## Ga38As33 [P31m]
r²SCAN+rVV10 results
volume of the conventional unit cell (71 atoms): 1592 Å³

## CaCu5-type NdPt₅
PET-OMat-S (machine-learned potential) results
volume of the conventional unit cell (6 atoms): 112.5 Å³

## ZnTlInSnP₄ [I4̄]
MACE-MPA-0 (machine-learned potential) results
volume of the conventional unit cell (16 atoms): 403.8 Å³

## Cd₂(CN₂)F₂ [P3̄m1]
HSE results
volume of the conventional unit cell: 94.01 Å³
number of formula units Z: 1